Computed values

ZnAl2O4 spinel (Fd-3m), (110) surface, ending in half a plane of Al over O
functional: r2SCAN
surface energy σ: 2.6 J m-2

Li$_2$Cd$_3$GeTe$_4$S$_2$ (P1), (0 1 0) facet
functional: r2SCAN
surface energy σ: 0.2 J m-2

Sc2CoSi2 (C2/m), (20-1) surface, ending in Sc over ScSi
functional: r2SCAN
surface energy σ: 1.3 J m-2

SrCaCuGeSi$_2$ (Fmmm), (1 1 1) facet, top layer GeSi, then SrCa
functional: r2SCAN
surface energy σ: 1.0 J m-2

RuSi$_3$B$_4$C$_3$ (P3m1), (01$\bar{1}$7) facet
functional: r2SCAN
surface energy σ: 2.6 J m-2

Sr$_{10}$O(PO$_4$)$_6$ (P3), (10$\bar{1}$2) facet
functional: r2SCAN
remark: perhaps lowered by a distortion
surface energy σ: 0.8 J m-2

orthorhombic diarsenic pentoxide, (0 0 1) facet
functional: r2SCAN
surface energy σ: 0.8 J m-2

Ba$_2$PbBiO$_6$ (C2/m), (0 1 1) facet
functional: r2SCAN
surface energy σ: 0.6 J m-2

BeAl$_2$SiN$_4$ (Pmn2$_1$), (2 1 0) facet
functional: r2SCAN
surface energy σ: 2.3 J m-2

Y$_2$MgNi$_2$ (Cmmm), (0 1 0) facet, non-spin-polarized
functional: r2SCAN
surface energy σ: 0.9 J m-2

Ba$_5$Bi$_2$O$_2$ (P4/mmm), (2 0 1) facet
functional: r2SCAN+rVV10
remark: may be polar
surface energy σ: 0.7 J m-2

RuIr3 (P4/mmm), (110) surface, 5.7 Å film
functional: PBEsol
surface energy σ: 3.4 J m-2

LiCu$_2$Si (Fm$\bar{3}$m), (3 3 1) facet
functional: r2SCAN
remark: perhaps lowered by a distortion
surface energy σ: 1.1 J m-2

CaTi3O7 (P21/m), (201) surface
functional: r2SCAN
surface energy σ: 0.8 J m-2

brannerite-type magnesium metavanadate, (2 0 $\bar{1}$) facet
functional: r2SCAN
surface energy σ: 0.8 J m-2

nickel monophosphide (Pbca), (1 1 1) facet, non-spin-polarized
functional: r2SCAN
surface energy σ: 1.3 J m-2